Computed values

Within r2SCAN+rVV10, Dy3Se4 (I-43d, #220) is found to have a volume of 23 Å³/atom. Within DFT (r2SCAN), Ir3GaC (Pm-3m, #221) is found to have a volume of 13 Å³/atom. GaScIn2N4 (Cmmm) was studied in DFT-PBEsol, where its volume equals 11 Å³/atom. Zn2CdTe3 (Cmc2_1, #36) was studied in SevenNet-0+D3(BJ) (machine-learned potential), where its volume equals 30 Å³/atom. RbNa2CeBr8 (P2/m, #10) was studied in r2SCAN+rVV10, where its volume equals 35 Å³/atom. Within hybrid DFT (HSE06), Ag5Tl3 (C2/m, #12) (remark: doubtful: the cells may differ in a second way, such as a distortion that only some of them made, so their differences needn't come from the stated change) is found to have a volume of 21 Å³/atom. TiTaMoRh (F-43m, #216) was studied in DFT (r2SCAN), where its volume equals 16 Å³/atom. Within DFT-PBEsol, AgAuZnGeTe4 (P2, #3) ((2,2) superlattice) is found to have a volume of 29 Å³/atom. Within DFT-PBEsol, Nb2Au4Cd3 (P-3m1, #164) is found to have a volume of 18 Å³/atom. CoAu2Pd (P4/mmm, #123) was studied in MACE-MPA-0 (machine-learned potential), where its volume equals 16 Å³/atom. Within r2SCAN+U, SnV3O9 (Cc, #9) is found to have a volume of 16 Å³/atom. Sn2SeTe (Pmmn, #59) was studied in SOGGA11, where its volume equals 28 Å³/atom.